{"formula": "AgNiRu2", "sg": "P4/mmm", "xc": "DFT (PBE)", "electronic density of states near the Fermi level (within about 0.2 eV) [states/eV per atom]": 1.286, "average Fermi velocity [10⁵ m/s]": 3.184}
{"formula": "CaPt2Sc", "sg": "Fm-3m", "case": "wavelength: 633, thickness: 10", "xc": "DFT (PBEsol)", "color coordinate b*": 17, "CIE 1976 a,b chroma": 17, "solar absorptance of a flat surface [%]": 34, "luminous transmittance in daylight (10 nm film) [%]": 42, "width of the hyperbolic energy window [eV]": 0.00, "ΔR between polarizations at 633 nm [points]": 0}